Calculated properties

Task: estimate the r2SCAN result for Rb8Sb2O9 [P-1].
Answer: mass density 3.99 g/cm^3 and atomisation energy per atom 3.51 eV per atom

Task: estimate the r2SCAN result for MgPb₃ [Pm3̄m].
Answer: mass density 9.29 g/cm^3 and density of states at the Fermi energy 0.296 per eV per atom

Q: What does r2SCAN give for TiPd₂Pt [I4/mmm]?
A: The mass density is 12.71 g/cm^3, the atomisation energy per atom is 5.39 eV per atom and the density of states at the Fermi energy is 0.26 per eV per atom.

Task: estimate the r2SCAN result for NbMoS₃ [P2₁/m].
Answer: mass density 5.45 g/cm^3, ΔE vs. competing phases 96 meV per atom, atomisation energy per atom 5.20 eV per atom and density of states at the Fermi energy 0.39 per eV per atom

Task: estimate the PBE result for As [Cmce].
Answer: mass density 5.01 g/cm^3, ΔE vs. competing phases 16 meV per atom, atomisation energy per atom 2.95 eV per atom and density of states at the Fermi energy 0.01 per eV per atom
Experiment gives it a density of 5.577 g/cm³ (arsenolamprite, calculated from X-ray cell). Experiment gives As (R-3m) a cohesive energy of 285.3 kJ/mol.

Q: What does PBE give for Y2WO6 [P-421m]?
A: The mass density is 6.24 g/cm^3, the ΔE vs. competing phases is 30 meV per atom and the atomisation energy per atom is 6.97 eV per atom.
Measurements on Y2WO6 (P21/m) find a density of 6630 kg/m³.

Q: What does r2SCAN+rVV10 give for La₂RhIn [Fm3̄m]?
A: The mass density is 7.74 g/cm^3, the ΔE vs. competing phases is 244 meV per atom, the atomisation energy per atom is 4.72 eV per atom and the density of states at the Fermi energy is 0.58 per eV per atom.

Q: What does r2SCAN give for Ti₄ReAl₃ [I4/mmm]?
A: The mass density is 6.07 g/cm^3, the atomisation energy per atom is 5.04 eV per atom and the density of states at the Fermi energy is 0.66 per eV per atom.

Q: What does r2SCAN give for Hf2Pd2GaBi [P-4m2]?
A: The mass density is 11.34 g/cm^3, the ΔE vs. competing phases is 35 meV per atom and the atomisation energy per atom is 4.93 eV per atom.

Q: What does r2SCAN+rVV10 give for LiBeN [Pnma]?
A: The mass density is 2.42 g/cm^3, the ΔE vs. competing phases is 88 meV per atom and the atomisation energy per atom is 4.37 eV per atom.

Task: estimate the r2SCAN+rVV10 result for AcOI [P4/nmm].
Answer: mass density 7.35 g/cm^3, ΔE vs. competing phases -191 meV per atom and atomisation energy per atom 5.82 eV per atom

Task: estimate the r2SCAN result for Mn₂RhPt₂ [I4/mmm].
Answer: mass density 13.91 g/cm^3, ΔE vs. competing phases 108 meV per atom, atomisation energy per atom 5.15 eV per atom and density of states at the Fermi energy 0.71 per eV per atom

Q: What does r2SCAN give for CuTiSbTe₂ [P3̄m1]?
A: The mass density is 6.29 g/cm^3, the ΔE vs. competing phases is 106 meV per atom, the atomisation energy per atom is 3.52 eV per atom and the density of states at the Fermi energy is 0.51 per eV per atom.

Task: estimate the PBE result for Li₂NiMn₃O₈ [R3̄m].
Answer: mass density 4.38 g/cm^3, ΔE vs. competing phases 14 meV per atom, atomisation energy per atom 4.92 eV per atom and density of states at the Fermi energy 0.05 per eV per atom

Q: What does r2SCAN give for Zr₄H₃ [I4₁/amd]?
A: The mass density is 5.93 g/cm^3, the ΔE vs. competing phases is 25 meV per atom and the density of states at the Fermi energy is 0.66 per eV per atom.

Task: estimate the r2SCAN+rVV10 result for Al₂SeS₂ [Cc].
Answer: mass density 2.92 g/cm^3, ΔE vs. competing phases 19 meV per atom and atomisation energy per atom 4.42 eV per atom

Q: What does r2SCAN+rVV10 give for TiMo₂NiB₃ [Cmcm]?
A: The mass density is 7.73 g/cm^3, the ΔE vs. competing phases is 25 meV per atom, the atomisation energy per atom is 6.49 eV per atom and the density of states at the Fermi energy is 0.46 per eV per atom.

Task: estimate the r2SCAN result for LiNiSi2 [Fm-3m].
Answer: mass density 4.25 g/cm^3, atomisation energy per atom 3.98 eV per atom and density of states at the Fermi energy 0.385 per eV per atom

Task: estimate the r2SCAN+rVV10 result for NiCrVO₅ [C2/c].
Answer: mass density 4.37 g/cm^3 and atomisation energy per atom 5.66 eV per atom

Q: What does r2SCAN+rVV10 give for RbK2Bi [Fm-3m]?
A: The mass density is 3.89 g/cm^3, the ΔE vs. competing phases is -19 meV per atom and the atomisation energy per atom is 1.83 eV per atom.

Task: estimate the r2SCAN result for LuTl₃ [Pm3̄m].
Answer: mass density 12.63 g/cm^3, ΔE vs. competing phases 9 meV per atom and density of states at the Fermi energy 0.50 per eV per atom

Task: estimate the r2SCAN result for LiAu₅O₈ [P4̄m2].
Answer: mass density 10.20 g/cm^3, ΔE vs. competing phases 69 meV per atom and atomisation energy per atom 3.28 eV per atom

Task: estimate the r2SCAN+rVV10 result for BaGaSnH [P3m1].
Answer: mass density 5.70 g/cm^3, ΔE vs. competing phases -16 meV per atom and atomisation energy per atom 3.41 eV per atom

Q: What does r2SCAN give for Tl₂ZnBr₄ [P4₂/mcm]?
A: The mass density is 5.74 g/cm^3, the ΔE vs. competing phases is 35 meV per atom and the atomisation energy per atom is 2.57 eV per atom.